Computed values

## Ca4Ni4AlCd (Pmmm)
r²SCAN results
remark: doubtful
N(E) within ~0.2 eV of E_F: 0.477 states/eV per atom